crystal, space group, functional, remark, result
In2SiF8, C2/m, r2SCAN+rVV10, has imaginary modes, most imaginary phonon frequency -115 cm-1; highest phonon frequency 867 cm-1; highest longitudinal phonon frequency at gamma 866 cm-1
AgCo(SO4)2, "C2/m, no. 12", r2SCAN+U, has imaginary modes, most imaginary phonon frequency -57 cm-1
SrSnO3, "Imma, no. 74", DFT (r2SCAN), has imaginary modes, most imaginary phonon frequency -68 cm-1; highest phonon frequency 764 cm-1
Zr5S8, "R-3m, no. 166", DFT (r2SCAN), has imaginary modes, most imaginary phonon frequency -73 cm-1; highest phonon frequency 377 cm-1
Pb3ZrF10, Cmcm, DFT (r2SCAN), has imaginary modes, most imaginary phonon frequency -48 cm-1; highest phonon frequency 555 cm-1; highest longitudinal phonon frequency at gamma 555 cm-1
RhGa3, P42/mnm, DFT (r2SCAN), has imaginary modes, most imaginary phonon frequency -31 cm-1; highest phonon frequency 308 cm-1
Cs2NaAl3F12, "R-3m, no. 166", DFT (r2SCAN), has imaginary modes, most imaginary phonon frequency -12 cm-1; highest phonon frequency 776 cm-1; highest longitudinal phonon frequency at gamma 776 cm-1
CoFeP4O12, "C2/c, no. 15", r2SCAN+U, has imaginary modes, most imaginary phonon frequency -20 cm-1; highest phonon frequency 1371 cm-1; highest longitudinal phonon frequency at gamma 1359 cm-1